Computed values

DFT (r2SCAN) predicts that HfMoZrCN₂ (space group Cmcm) (8 GPa) has a largest N–ligand distance in the first coordination shell of 2.309 Å and a (V − V_0)/V_0 of -2.731 %.